DFT results

With r2SCAN+rVV10, we obtain for GeSb2Te4 [R3m] a D(EF) with spin-orbit interaction of 0.016 per eV per atom. With r²SCAN, we obtain for Hf2InGa [P4/mmm] a D(EF) with spin-orbit interaction of 0.56 per eV per atom. Calculations on BaSrAgSn [F-43m] with r²SCAN yield a D(EF) with spin-orbit interaction of 0.68 per eV per atom. With r2SCAN+rVV10, we obtain for Y6AgTe3Se2 [C2/m] a D(EF) with spin-orbit interaction of 0.40 per eV per atom.